DFT results

Q: What does r2SCAN meta-GGA give for KInSe (Cmcm)?
A: The unit cell volume is 379.0 Å³ and the number of atoms in the cell is 12.

Q: What does r2SCAN meta-GGA give for Ho<sub>2</sub>Zn(SO<sub>4</sub>)<sub>2</sub>(TeO<sub>3</sub>)<sub>2</sub> (P-1)?
A: The cell volume V (21 atoms) is 282.2 Å³.

Q: What does r2SCAN+rVV10 give for CsHI<sub>4</sub> (P-1)?
A: The unit cell volume (Z = 2) is 509.5 Å³.

Task: estimate the DFT (PBEsol) result for MgGeZn<sub>2</sub>S<sub>2</sub>O<sub>2</sub> (Pmm2).
Answer: cell volume (8 atoms) 146.4 Å³ and volume per atom 18.30 Å³

Task: estimate the optB86b-vdW result for BC8 Si.
Answer: volume of the conventional unit cell 293.7 Å³ and number of atoms in the cell 16

Q: What does HSE06 hybrid DFT give for K<sub>5</sub>LiSbAs (R3m)?
A: The cell volume (hexagonal axes) is 850.5 Å³ and the number of formula units Z is 3.

Q: What does r2SCAN meta-GGA give for TaMo (Pm-3m)?
A: The volume of the unit cell is 33.24 Å³, the number of formula units Z is 1 and the volume per atom is 16.62 Å³.

Q: What does r2SCAN meta-GGA give for CaRh<sub>2</sub>Sn<sub>4</sub> (Pnma)?
A: The conventional cell volume (28 atoms) is 590.8 Å³.